Crystal  Symmetry  Theory  Remark  Result
K₂Na₂PbO₄  C2/m  DFT-LDA  -  cell volume 292.6 Å³; number of formula units Z 2
ScHfBi  P4/nmm  PET-OMAD-S (machine-learned potential)  -  cell volume (6 atoms) 140.4 Å³; volume per atom 23.40 Å³
LaAuCu₂  Amm2  SevenNet-l3i5 (machine-learned potential)  -  cell volume (Z = 4) 310.3 Å³
Mg₄Rh₃PtGa  I4mm  r2SCAN meta-GGA  -  cell volume 274.5 Å³; number of atoms in the cell 18
CsAgO  I4/mmm  MACE-MPA-0 (machine-learned potential)  -  cell volume (24 atoms) 676.7 Å³
Al₄GaP₄Sb  Cm  PET-OMAD-S (machine-learned potential)  -  cell volume 436.4 Å³; number of formula units Z 2; volume per atom 21.82 Å³
ordered BeBr₁.₅Cl₀.₅  Cm  rev-vdW-DF2  -  cell volume 301.4 Å³; number of atoms in the cell 12
W3C2  R-3c  DFT (PBEsol)  -  cell volume (hexagonal axes, Z = 6) 346.8 Å³
laitakarite (Bi₄Se₃)  -  r2SCAN+D3(BJ)  -  cell volume (hexagonal axes) 643.5 Å³; number of atoms in the cell 21
GdFeC₂  Amm2  r2SCAN meta-GGA  -  cell volume (Z = 2) 101.4 Å³; volume per atom 12.68 Å³
CaF2  Fm-3m  PET-MAD-S 1.6 (machine-learned potential)  -  cell volume (12 atoms) 162.0 Å³
NiTiSiO₅  P2₁/m  r2SCAN+U  -  cell volume 188.6 Å³; number of atoms in the cell 16
Zr₄C₃N  Pm-3m  PET-OMat-S (machine-learned potential)  -  cell volume (Z = 1) 102.6 Å³
K₂TeBr₆  I4/m  r2SCAN meta-GGA  -  cell volume (Z = 2) 617.8 Å³; volume per atom 34.32 Å³
Co₂MnAl₄  I4mm  r2SCAN meta-GGA  not the ground state; doubtful  cell volume 176.5 Å³; number of formula units Z 2; volume per atom 12.61 Å³
Sn4PtS3Se7  Cm  r2SCAN+rVV10  -  cell volume 736.7 Å³; number of formula units Z 2; volume per atom 24.56 Å³